{"formula": "eta-Sn4Au", "sg": "Ccce, no. 68", "xc": "PBEsol+SOC", "ΔSC [meV]": 0.32, "superconducting gap spread [%]": 25, "London length λL [nm]": 49, "coherence length [nm]": 290, "Sommerfeld constant γ including the electron-phonon factor (1 + λ) [mJ/(K² mol of formula units)]": 9.0, "Fermi-level density of states g(EF) summed over spin [per eV per atom]": 0.44}